Calculated properties

crystal; theory; calculated band gap of PtSeS [eV]; calculated band gap of WTeS [eV]
WTeS/PtSeS heterobilayer; HSE06 with r2SCAN's spin-orbit shift; 2.11; 1.65